- SrCaBi4O8 (space group Cm): r2SCAN+D3(BJ) unit cell volume (28 atoms) 486.2 Å³, volume per atom 17.36 Å³
- RuNiSi4 (space group R-3m): PET-OMat-S (machine-learned potential) cell volume (hexagonal axes, 18 atoms) 258.1 Å³
- YZr2C2 (space group R3m): r²SCAN unit cell volume (hexagonal axes, 15 atoms) 258.4 Å³, volume per atom 17.23 Å³
- MgSnO2 (space group P4mm): PBEsol+D3(BJ) volume of the conventional unit cell (Z = 1) 64.09 Å³
- Pt2GeSi (space group Pmn2_1): GGA-PBEsol unit cell volume 124.5 Å³, number of formula units Z 2
- MnFe2Co (space group P-6m2): RPBE (remark: doubtful) volume of the conventional unit cell (Z = 1) 44.37 Å³, volume per atom 11.09 Å³
- Sc3B3N (space group Cmcm): GGA-PBEsol volume of the unit cell 311.6 Å³, number of atoms in the cell 28
- RbKFe2I8 (space group C2/m): r2SCAN+U+rVV10 volume of the conventional unit cell 1066 Å³, number of formula units Z 2
- AgGaSSe (space group R3m): optB88-vdW volume of the unit cell (hexagonal axes, 12 atoms) 282.2 Å³
- CsRhO2 (space group C2/m): r2SCAN+rVV10 unit cell volume 363.5 Å³, number of atoms in the cell 16, volume per atom 22.72 Å³
- Hg2Ge (space group Fm-3m): GGA-PBE unit cell volume (12 atoms) 308.2 Å³
- W2SSe2Te (space group P3m1): SevenNet-0+D3(BJ) (machine-learned potential) unit-cell volume 123.0 Å³, number of formula units Z 1, volume per atom 20.49 Å³
- Ba2Ru3O10 (space group C2/m): r²SCAN conventional cell volume 429.3 Å³, number of atoms in the cell 30, volume per atom 14.31 Å³
- LaAuZnSb2 (space group P3m1): HSE cell volume V 139.6 Å³, number of formula units Z 1
- CsNdZnTe3 (space group Cmcm): r²SCAN conventional cell volume (Z = 4) 925.4 Å³, volume per atom 38.56 Å³
- Ag2MgGeO4 (space group I-4): r²SCAN cell volume V 219.7 Å³, number of formula units Z 2, volume per atom 13.73 Å³